| compound | symmetry | theory | result |
|---|---|---|---|
| B1 RbBr | - | DFT-PBEsol | conventional cell volume (8 atoms) 320.4 Å³; volume per atom 40.05 Å³ |
| C$_{10}$H$_7$BrClNO | P$\bar{1}$, triclinic | r2SCAN+rVV10 | conventional cell volume (42 atoms) 474.6 Å³; volume per atom 11.30 Å³ |
| Ta5CN4 | R-3m | SevenNet-l3i5 (machine-learned potential) | conventional cell volume (hexagonal axes, 30 atoms) 326.5 Å³ |
| PtNbSi | F$\bar{4}$3m, cubic | DFT-PBE | conventional cell volume 217.9 Å³; number of formula units Z 4 |